Simulation summary

Calculations on Cu2CdPbS2Se2 (Fmm2) with r2SCAN yield a unit-cell volume of 758.1 Å³ and a number of formula units Z of 4.

With r2SCAN, we obtain for FeCo4Ir15 (P4/mmm) a unit-cell volume (20 atoms) of 271.8 Å³.

With optB88-vdW, we obtain for HfTiO4 (Pmmn) a conventional cell volume of 127.6 Å³ and a number of atoms in the cell of 12.

Calculations on CsCl-type CsBr with r2SCAN+rVV10 yield a cell volume V (2 atoms) of 77.36 Å³ and a volume per atom of 38.68 Å³.

With PBEsol, we obtain for MnCoB4 (Pmm2) a unit cell volume of 45.60 Å³ and a number of formula units Z of 1.

Calculations on SrLa2Al2TiO9 (P63/mmc) with r2SCAN yield a conventional cell volume (30 atoms) of 342.9 Å³.

With PBEsol, we obtain for Sc2Hf3C4B (R3m) a volume of the unit cell (hexagonal axes, Z = 3) of 380.0 Å³.

With PBEsol, we obtain for Mo3Pt3Co2 (Pmm2) a unit-cell volume (Z = 1) of 112.1 Å³.